Computed values

r2SCAN meta-GGA predicts that As4 La2 Pt3 Rh1 (space group P-4m2) has a D(EF) with spin-orbit interaction of 0.38 per eV per atom.

r2SCAN meta-GGA gives Ag2 Au8 Zn1 (space group C2/m) a D(EF) with spin-orbit interaction of 0.26 per eV per atom.